Ba2LaSbO6 [R-3] by HSE → formation energy per atom -2.67 eV per atom